## ordered CoSe0.5S0.5 (P2)
r²SCAN+rVV10 results
net magnetization: 0.00 μB/atom

## Mg3Au2Ga (P-3m1)
r2SCAN results
net magnetization: 0.00 μB/atom

## VAlO3 (P6_3/mmc), magnetic configuration: parallel
mBEEF results
net magnetization: 0.40 μB/atom

## Fe3Ag3O4 (R-3m), fixed Ag3Au3O4 cell
LDA results
net magnetization: 1.10 μB/atom

## Rb4ZnTe5 (Ibam)
r²SCAN+rVV10 results
net magnetization: 0.00 μB/atom

## CmAs (001) surface (Fm-3m), thickness t = 8.7 Å
optB86b-vdW+SOC results
net magnetization: 3.30 μB/atom

## MnSO4 (C2/c)
r²SCAN+U results
net magnetization: 0.00 μB/atom

## Ta16CdC8As7 (P-6m2)
r2SCAN results
net magnetization: 0.00 μB/atom

## ZnMn2S4 (I4_1/amd)
HSE06 results
remark: the magnetic order is undecided
net magnetization: 0.00 μB/atom

## Hf8CN4 (R-3m)
r2SCAN results
net magnetization: 0.00 μB/atom

## NaCl-type GaN
HSE06+D3 results
net magnetization: 0.00 μB/atom

## Ca2RuRhO6 (C2/m)
PBEsol results
net magnetization: 0.03 μB/atom